{"compound": "cubic AlHf₄Se₈", "space_group": "F4̄3m", "method": "r²SCAN+rVV10", "conventional cell volume [Å³]": 1220, "number of atoms in the cell": 52}
{"compound": "InGaO2", "space_group": "R-3m", "method": "r²SCAN", "unit cell volume (hexagonal axes) [Å³]": 151.9, "number of formula units Z": 3}
{"compound": "monoclinic PtNi₂", "space_group": "C2/m", "method": "MEAM (force field)", "cell volume V (12 atoms) [Å³]": 148.1}
{"compound": "trigonal Ti₄In₂CO", "space_group": "P3̄m1", "method": "SOGGA", "cell volume (Z = 1) [Å³]": 114.0, "volume per atom [Å³]": 14.25}
{"compound": "tetragonal IrAl₈", "space_group": "I4/mmm", "method": "r²SCAN", "volume of the unit cell (18 atoms) [Å³]": 273.2, "volume per atom [Å³]": 15.18}
{"compound": "β-NaFeO2-type ZnGeN₂", "method": "r²SCAN", "volume of the conventional unit cell (Z = 4) [Å³]": 182.4}
{"compound": "SrVF7", "space_group": "P21/m", "method": "r²SCAN", "cell volume V (Z = 2) [Å³]": 220.5}
{"compound": "tetragonal CaMnAs₂", "space_group": "P4/nmm", "method": "r²SCAN", "volume of the unit cell (Z = 2) [Å³]": 168.3, "volume per atom [Å³]": 21.04}